Computed values

Compound, Space group, Functional, Cell volume V [Å³], Number of formula units Z
NaOsO3, "Pnma, no. 62", revPBE, 227.4, 4